According to HSE, ZrVO4 (#14) has a calculated direct band gap of 2.45 eV. At the r2SCAN+rVV10 with HSE06 band edges level, a Br vacancy defect in C14H14BrNO5 (#4) shows an unpaired-spin count for q = 0 of 1. According to r²SCAN, the (21-30) facet of HfZr2O3 (#189) has a surface energy of 2.0 J/m^2. According to r²SCAN, Ni8Sn2Sb (Immm) has a shortest Ni–Ni bond length of 2.52 Å, a shortest Ni–Sb distance of 2.52 Å and a shortest Ni–Sn distance of 2.53 Å. At the HSE level, Sr3Ca3Pt3Ag2Au (#5) (biaxial ε∥ = +1.2%, (100) plane) shows a calculated Eg of 0.0 eV. At the PBEsol+DMFT level, a neutral Zr antisite on the Pd site (site 1 of 5) in ScZr3Pd12 (#123) (periodic cell with 32 atoms) shows a largest persistent d-electron local moment in the paramagnet of 0.022 μ_B and a largest instantaneous d-shell magnetic moment of 0.743 μ_B. At the r2SCAN+rVV10 level, Y2Ni2IBr (#156) shows a mean atomic volume of 25 Å3/atom. According to r2SCAN+rVV10 with HSE06 band edges, Al (111)/zircon-structured HfSiO4 (100) has an electron Schottky barrier of 2.07 eV. According to r2SCAN+U, Ni2HfO4 (#76) has a mass density of 7.43 g/cc and a decomposition energy (negative if stable) of 145 meV/atom. According to r²SCAN, the (3-1-21) facet of Li6Mg (#148) has a surface energy of 0.6 J/m^2. At the r2SCAN with HSE06 band edges level, interstitial V in Zn4V2O9 (P21) (remark: further charges may be stable) shows a (+4/+3) defect level above the top of the valence band of 1.65 eV, a (+4/+3) defect level below the bottom of the conduction band of 2.34 eV, a (+3/+2) defect level above the top of the valence band of 2.42 eV and a (+3/+2) defect level below the bottom of the conduction band of 1.57 eV. According to r²SCAN, Sc3O2S2 (#12) has a Sc 3d projected DOS at the Fermi level (states/eV per Sc atom) of 0.78, an O 2p projected DOS at the Fermi level (states/eV per O atom) of 0.069 and a S 3p projected DOS at the Fermi level (states/eV per S atom) of 0.060. According to r2SCAN+rVV10, Cs4PdAs2S8 (#2) has a mean atoms-in-molecules (AIM) charge on Cs of 0.83 e, a mean atoms-in-molecules (AIM) charge on Pd of 0.36 e, a mean atoms-in-molecules (AIM) charge on As of 1.18 e and a mean atoms-in-molecules (AIM) charge on S of -0.75 e. At the r²SCAN level, MnCu4Au (#65) shows a magnitude of the Mn spin magnetic moment with spin-orbit coupling of 4.06 μ_B. At the r²SCAN level, CaScB4 (#191) shows an interband contribution to ε2 at 3 eV of 8.2 and an interband contribution to ε2 at 5 eV of 6.2. According to HSE06+SOC, NiSi3P4 (#121) has an intrinsic electron or hole concentration at 600 K of 2.1e+16 cm⁻³ and an intrinsic electron or hole concentration at 900 K of 8.1e+17 cm⁻³.